Within DFT-PBEsol, Ti2Ge (Fmmm, #69) is found to have a volume of the conventional unit cell (Z = 8) of 377.2 Å³ and a volume per atom of 15.72 Å³.

In8C (P21/c) was studied in DFT-r2SCAN, where its volume of the conventional unit cell equals 1787 Å³, its number of atoms in the cell equals 72 and its volume per atom equals 24.82 Å³.